compound & space group & theory & states at Fermi level with spin-orbit coupling [per eV per atom] \\
\hline
TiMnAu4 & P4/mmm & DFT-r2SCAN & 0.44 \\
Ag3Au2Bi2 & C2/m & DFT-r2SCAN & 0.31 \\